Compound, Space group, Method, Remark, Result
triclinic Ti₈TaSi₁₅O₄₇N, "P1, triclinic", PBEsol, -, unit-cell volume (Z = 1) 854.6 Å³; volume per atom 11.87 Å³
tetragonal Hf₄NiSn, "P4/mcc, tetragonal", r²SCAN+rVV10, -, unit-cell volume (Z = 2) 238.9 Å³
tetragonal Ti₃Cu₄, "I4/mmm, tetragonal", PBEsol, -, unit-cell volume (Z = 2) 188.5 Å³
FeCuPt3Pd4, Fmm2, PBEsol, -, unit-cell volume (36 atoms) 507.9 Å³; volume per atom 14.11 Å³
cubic LiRhAl₂, "Fm-3m, cubic", PBEsol, -, unit-cell volume (Z = 4) 214.1 Å³
monoclinic Pt₅Li, "C2/m, monoclinic", PBEsol, -, unit-cell volume 173.7 Å³; number of formula units Z 2
cubic K, "Im-3m, cubic", PBEsol, doubtful, unit-cell volume 141.4 Å³; number of atoms in the cell 2
triclinic C₈H₂₆Al₂N₄, "P-1, triclinic", r²SCAN+D3(BJ), doubtful: the cell isn't fully relaxed, unit-cell volume (40 atoms) 326.7 Å³; volume per atom 8.168 Å³